First-principles data

Ba4PdSi3 (Pmm2) by r2SCAN -> volume of the unit cell (Z = 1) 255.7 Å³